DFT results

Compound & Symmetry & Method & Result \\
\hline
Ga2In4N3As3 & #8 & PET-OMAD-S (machine-learned potential) & unit cell volume 467.1 Å³; number of formula units Z 2 \\
CaBaCl2F2 & #99 & r²SCAN+rVV10 & unit cell volume 119.4 Å³; number of formula units Z 1 \\
ZrNbCN & P63mc & DFT (r2SCAN) & unit cell volume (Z = 2) 93.44 Å³ \\
Ca2Al5F19 & P-1 & DFT (r2SCAN) & unit cell volume 1187 Å³; number of formula units Z 4 \\
NiAs-type MnSb & #194 & DFT (r2SCAN) & unit cell volume 86.44 Å³; number of formula units Z 2; volume per atom 21.61 Å³ \\
W2Y3Li3O12 & #230 & DFT (r2SCAN) & unit cell volume 1811 Å³; number of atoms in the cell 160 \\
Mg2TeSe & Pmc21 & MS2 & unit cell volume 237.7 Å³; number of atoms in the cell 8 \\
B44C3 & P1 & DFT (r2SCAN) & unit cell volume 340.3 Å³; number of atoms in the cell 47 \\
ULi3O4 & #139 & r²SCAN+U & unit cell volume (16 atoms) 167.4 Å³; volume per atom 10.46 Å³ \\
Ni8Si & I4/mmm & DFT (r2SCAN) & unit cell volume (Z = 2) 188.5 Å³ \\
Rh2NbHf2B3 & #63 & DFT (PBEsol) & unit cell volume (32 atoms) 397.1 Å³ \\
PtC2O4 & #14 & DFT (PBEsol) & unit cell volume (Z = 2) 193.2 Å³; volume per atom 13.80 Å³ \\
Sc2PS & #166 & DFT (r2SCAN) & unit cell volume (hexagonal axes) 219.6 Å³; number of atoms in the cell 12 \\
trigonal Ti2C & #166 & LAK & unit cell volume (hexagonal axes) 121.7 Å³; number of formula units Z 3 \\
CdAg2GeTe4 & #119 & DFT (r2SCAN) & unit cell volume 414.4 Å³; number of atoms in the cell 16 \\
CdBeO2 & I-42d & r²SCANh & unit cell volume 164.3 Å³; number of atoms in the cell 16 \\
Zr3C2As & #194 & r²SCAN+D3(BJ) & unit cell volume (12 atoms) 181.5 Å³; volume per atom 15.13 Å³ \\
GaSc7N8 & #123 & PET-OMAD-S (machine-learned potential) & unit cell volume 175.4 Å³; number of atoms in the cell 16 \\
SiGe & #187 & DFT (PBEsol) & unit cell volume 84.95 Å³; number of formula units Z 2; volume per atom 21.24 Å³ \\
Mo2VZr3Ge4 & #38 & DFT (PBEsol) & unit cell volume 333.3 Å³; number of formula units Z 2 \\
Na2MgSiTe4 & I-42m & r²SCAN+D4 & unit cell volume 465.2 Å³; number of atoms in the cell 16 \\
Si3H & #164 & DFT (LDA) & unit cell volume (Z = 2) 137.6 Å³ \\
AsSb & P63mc & rev-vdW-DF2 & unit cell volume (Z = 2) 128.7 Å³; volume per atom 32.17 Å³ \\
InCd2C & #63 & MACE-MPA-0 (machine-learned potential) & unit cell volume 358.2 Å³; number of formula units Z 4 \\